At the r2SCAN+rVV10 level, CaSc2Te4 (space group P2/m) (at 300 K) shows a force from third-order IFCs as % of that from second-order IFCs at classical thermal displacements of 19, a 100 × τ_4ph⁻¹/τ_total⁻¹ for heat-carrying modes of 7 and a tunnelling contribution as a percentage of thermal conductivity of 3.
According to r2SCAN+rVV10, CsDyCdTe₃ (space group Cmcm, orthorhombic) (300 K) has a force from third-order IFCs as % of that from second-order IFCs at classical thermal displacements of 22, a 100 × τ_4ph⁻¹/τ_total⁻¹ for heat-carrying modes of 13 and a tunnelling contribution as a percentage of thermal conductivity of 7.
According to r2SCAN+rVV10, TlRe₃Se₄Cl₂ (space group P1̄, triclinic) (300 K) has a force from third-order IFCs as % of that from second-order IFCs at classical thermal displacements of 12, a 100 × τ_4ph⁻¹/τ_total⁻¹ for heat-carrying modes of 22 and a tunnelling contribution as a percentage of thermal conductivity of 17.
According to r2SCAN, BaCu₂O₂ (space group I4₁/amd, tetragonal) (300 K) has a force from third-order IFCs as % of that from second-order IFCs at classical thermal displacements of 24, a 100 × τ_4ph⁻¹/τ_total⁻¹ for heat-carrying modes of 16 and a tunnelling contribution as a percentage of thermal conductivity of 11.
According to r2SCAN+rVV10, InGeS₃ (space group P3̄1m, trigonal) (300 K) has a force from third-order IFCs as % of that from second-order IFCs at classical thermal displacements of 17, a 100 × τ_4ph⁻¹/τ_total⁻¹ for heat-carrying modes of 7 and a tunnelling contribution as a percentage of thermal conductivity of 3.
According to r2SCAN, Ba₃Ir₂O₉ (space group R3̄c, rhombohedral) (600 K) has a force from third-order IFCs as % of that from second-order IFCs at classical thermal displacements of 24, a 100 × τ_4ph⁻¹/τ_total⁻¹ for heat-carrying modes of 18 and a tunnelling contribution as a percentage of thermal conductivity of 26.
According to r2SCAN, BaMgSn (space group Pnma, orthorhombic) (300 K) has a force from third-order IFCs as % of that from second-order IFCs at classical thermal displacements of 19, a 100 × τ_4ph⁻¹/τ_total⁻¹ for heat-carrying modes of 10 and a tunnelling contribution as a percentage of thermal conductivity of 4.
According to r2SCAN+U, Cr₂MoSiO₆ (space group P1, triclinic) (300 K) has a force from third-order IFCs as % of that from second-order IFCs at classical thermal displacements of 13, a 100 × τ_4ph⁻¹/τ_total⁻¹ for heat-carrying modes of 3 and a tunnelling contribution as a percentage of thermal conductivity of 2.
At the r2SCAN level, Sr₂BiAlS₅ (space group Cmc2₁, orthorhombic) (600 K) shows a force from third-order IFCs as % of that from second-order IFCs at classical thermal displacements of 27, a 100 × τ_4ph⁻¹/τ_total⁻¹ for heat-carrying modes of 19 and a tunnelling contribution as a percentage of thermal conductivity of 30.
At the r2SCAN level, PrZnSbO (space group P4/nmm, tetragonal) (600 K) shows a force from third-order IFCs as % of that from second-order IFCs at classical thermal displacements of 28, a 100 × τ_4ph⁻¹/τ_total⁻¹ for heat-carrying modes of 22 and a tunnelling contribution as a percentage of thermal conductivity of 10.
According to r2SCAN+rVV10, ordered Hg₀.₂₅Cd₀.₇₅Se (space group P4̄3m, cubic) (300 K) has a force from third-order IFCs as % of that from second-order IFCs at classical thermal displacements of 25, a 100 × τ_4ph⁻¹/τ_total⁻¹ for heat-carrying modes of 48 and a tunnelling contribution as a percentage of thermal conductivity of 9.
At the r2SCAN+rVV10 level, KMgAs (space group P4/nmm, tetragonal) (600 K) shows a force from third-order IFCs as % of that from second-order IFCs at classical thermal displacements of 26, a 100 × τ_4ph⁻¹/τ_total⁻¹ for heat-carrying modes of 18 and a tunnelling contribution as a percentage of thermal conductivity of 5.